Simulation summary

Compound; Symmetry; Case; Theory; Remark; Result
PuH₂Cl; R3̄m; -; r2SCAN+rVV10; -; "ratio of bulk modulus to shear modulus 1.53; longitudinal sound velocity 3.07 km s⁻¹; shear wave velocity 1.81 km s⁻¹; average acoustic velocity 2.01 km s⁻¹; θD 240 K; κ_min 0.60 W m⁻¹ K⁻¹"
perovskite ScSmO₃; -; -; r2SCAN meta-GGA; -; "Fröhlich coupling constant α for electrons 4.12; Eb (electron polaron) 311 meV; hole polaron coupling constant (Froehlich alpha) 3.47; hole polaron binding energy 261 meV; mean longitudinal optical phonon energy 71 meV"
Zr₂NaK₃O₆; C2/m; -; r2SCAN meta-GGA; -; "Zr quadrupolar coupling constant CQ (absolute value) 17.3 MHz; highest-frequency Zr NQR line 5.19 MHz"
SnHg₂S₄; I4̄; -; r2SCAN+rVV10; -; K0 36 GPa
SrHCl; P4/nmm; holes; HSE06 + spin-orbit coupling; The holes are so heavy that they may hop rather than move in bands, which the calculation assumes; "maximum S²σ/τ at room temperature 12 ×10¹⁰ W/(m K² s); maximum S²σ/τ at 600 K 20 ×10¹⁰ W/(m K² s); maximum S²σ/τ at 900 K 25 ×10¹⁰ W/(m K² s)"
RbAgPuS3; Cmcm; -; HSE06 hybrid DFT; -; theoretical band gap 1.42 eV
Ag2CoSnS4; I-42m; -; DFT (PBEsol); not the ground state; average volume per atom 21.4 Å3/atom
Rb4I3BrF4; Amm2; +1.5% uniaxial strain along [001], other dimensions held; HSE06 hybrid DFT; -; theoretical band gap 2.56 eV
beta-MoB2; R-3m; dilute Sb solute; r2SCAN meta-GGA; it replaces B; "solution energy referenced to the solute chemical potential at saturation 4.92 eV; volume difference relative to the pure host 16.3 Å³ per solute atom"
Ag₄Sc₄La₅; I4/m; -; r2SCAN meta-GGA; -; magnetization M 0.23 Bohr magnetons per atom
GaCu₃Sr; Imma; -; r2SCAN meta-GGA; -; "Ga quadrupolar coupling constant CQ (absolute value) 26.0 MHz; highest-frequency Ga NQR line 13.6 MHz"
Os₂IrSbTe₅; Pnma; -; r2SCAN meta-GGA; -; K0 121 GPa
Sn₂GeSi; P3m1; biaxially strained by -0.75% in the (112̄0) plane; GFN1-xTB (tight binding); doubtful: this method may have relaxed the cell to another structure than the given one; average volume per atom 27.0 Å3/atom
Mn₆Ge₂P; P6̄2m; -; r2SCAN meta-GGA; metallic, and in good metals electrons carry most of the heat; "ratio of bulk modulus to shear modulus 1.77; longitudinal sound velocity 6.05 km s⁻¹; shear wave velocity 3.44 km s⁻¹; average acoustic velocity 3.82 km s⁻¹; θD 479 K; κ_min 1.3 W m⁻¹ K⁻¹"
CsFeS₂O₈; P3̄; temp. 300 K; r2SCAN+U; -; "cutoff frequency for 50% of the phonon heat transport in 100 nm grains 66 1/cm; cutoff frequency for 90% of the phonon heat transport in 100 nm grains 284 1/cm"
MgSiP2; Pna21; holes; r2SCAN + spin-orbit coupling; -; "thermopower S with 1e+18 carriers/cm³ at 900 K 705 μV K⁻¹; thermopower S with 1e+19 carriers/cm³ at 900 K 507 μV K⁻¹; thermopower S with 1e+20 carriers/cm³ at 900 K 318 μV K⁻¹; thermopower S with 1e+21 carriers/cm³ at 900 K 167 μV K⁻¹"
Ni₂YbB₂C; I4/mmm; (100) slab, film thickness 5.2 Å; HSE06 hybrid DFT; doubtful: it includes the strain energy of another functional's geometry; surface energy γ 1.95 J/m2
SbB₃O₆; C2; temp. 300 K; r2SCAN meta-GGA; -; cubic-to-harmonic force ratio in percent at classical thermal displacements 12
In₂Ag₂Te₃S; C2; -; r2SCAN+rVV10; -; "average on-site force constant of Ag 49 N/m; average on-site force constant of In 122 N/m; average on-site force constant of Te 110 N/m; average on-site force constant of S 120 N/m"
C₂F₆Hg₂O₆S₂; P1̄; at 1.5 GPa; DD-r2SCANH; -; theoretical band gap 6.74 eV
BiSc₄AsSe₂; P2/m; -; r2SCAN meta-GGA; -; mean interband ε″ (800–2500 nm) 8.3
Ag₄GeTe₃; Cc; -; HSE06 hybrid DFT; -; "theoretical minimum direct band gap 0.69 eV; theoretical Eg^SOC 0.47 eV; theoretical minimum vertical band gap in the presence of SOC 0.60 eV"
GaAlNa₄F₁₀; C2/m; [100]–[010] shear strain: +1.8%; r2SCAN meta-GGA; -; "optical transition energy (median) 16.45 eV; strain-induced change in total energy 0.209 meV per atom; shear stress 0.320 GPa"
Cs₂PoI₄; I4/mmm; -; r2SCAN+rVV10; -; average volume per atom 51.1 Å3/atom
AlCuAgF₆; P3̄1c; -; r2SCAN meta-GGA; -; "minimum Al–F interatomic distance 1.81 Å; minimum Cu–F interatomic distance 2.03 Å; minimum Ag–F interatomic distance 2.46 Å"
BaAsF₁₀B; Pnma; -; r2SCAN meta-GGA; -; hole effective mass along [010] 18 mₑ
SrB2S4; R-3; -; r2SCAN meta-GGA; without LO-TO splitting; ω_max(Γ) 948 1/cm
NiTa₄P; P4/mcc; (100) slab, half a layer of P termination above Ta; r2SCAN meta-GGA; -; workfunction 4.33 eV
TaSeO₅; P1; -; r2SCAN meta-GGA; -; "mean Bader atomic volume of tantalum 10.2 Å³; mean Bader atomic volume of selenium 12.0 Å³; mean Bader atomic volume of oxygen 16.5 Å³"
Au3ZnAl2; P4/mmm; -; r2SCAN+rVV10; -; average volume per atom 15.7 Å3/atom
W₂TlKO₈; C2/c; -; r2SCAN meta-GGA; -; formation enthalpy -2.05 eV per atom
CrGe; P2₁3; temp. 300 K; r2SCAN meta-GGA; "metallic, and in good metals electrons carry most of the heat; the lattice part leaves out scattering by electrons, so may be too high"; "lattice thermal conductivity κL 3.9 W m⁻¹ K⁻¹; lattice thermal conductivity without isotope scattering 3.9 W m⁻¹ K⁻¹; polycrystalline lattice thermal conductivity (100 nm grain size) 2.7 W m⁻¹ K⁻¹; lattice thermal diffusivity 1.5 mm²/s; isochoric heat capacity per unit volume 2.65 MJ/(m³ K); mode-heat-capacity-weighted average anharmonic linewidth as a percentage of frequency 1.9"